DFT (r2SCAN) gives LiPdGa [P-3m1, #164] a conventional cell volume of 83.88 Å³ and a number of atoms in the cell of 6. r²SCAN+D3(BJ)+SOC predicts that RhAuCuZn [F-43m] has a conventional cell volume (Z = 4) of 216.6 Å³. DFT-PBEsol predicts that AuBiTe2 [P3m1, #156] has a conventional cell volume (4 atoms) of 141.9 Å³. DFT (r2SCAN) gives Zr6Re6AlSi5 [P-62m, #189] a conventional cell volume of 582.5 Å³ and a number of formula units Z of 2. DFT (r2SCAN) gives Sr2Au5Al5 [Amm2, #38] a conventional cell volume of 494.2 Å³ and a number of atoms in the cell of 24. DFT (r2SCAN) predicts that Sc2Rh3Al9 [C2/c, #15] has a conventional cell volume (56 atoms) of 884.8 Å³. HISS gives TiNb15 [Pm-3m, #221] a conventional cell volume of 285.3 Å³ and a number of atoms in the cell of 16. DFT (r2SCAN) gives Li4Ag4SeS3 [Cm, #8] a conventional cell volume of 440.2 Å³ and a number of atoms in the cell of 24.